{"formula": "trigonal Hf₃MoS₅Te₃", "sg": "P3m1", "xc": "MS-PBEl", "near-Fermi-level density of states (DOS, window half-width ≈ 0.4 eV) [states/eV per atom]": 0.394}